CaSiN2 (calcium silicon nitride) (I-42d, No. 122) by r²SCAN -> formation energy -1.47 eV/atom
AlIrMnNb (F-43m, No. 216) by GGA-PBEsol -> formation energy -0.53 eV/atom
Fe2Pd7 (P-31m, No. 162) by r²SCAN -> formation energy -0.11 eV/atom
Mn2Se6SnTl2 (C2/m, No. 12) by r2SCAN+rVV10 -> formation energy -0.59 eV/atom
LaGdTl6 (P4/mmm) by r²SCAN -> formation energy -0.37 eV/atom
InSbTe6Y2 (Cm, No. 8) by LDA -> formation energy -0.80 eV/atom
La2Ag2Al3 (Cmcm) by r²SCAN -> formation energy -0.37 eV/atom
BiBr8Co2Cs (R-3, No. 148) by r2SCAN+U+rVV10 -> formation energy -0.93 eV/atom